{"compound": "SrLa2Cu2O7", "space_group": "I4mm, No. 107", "method": "DFT-r2SCAN", "remark": "the crystal is unstable", "energy to give off O2 [eV per molecule]": 1.66}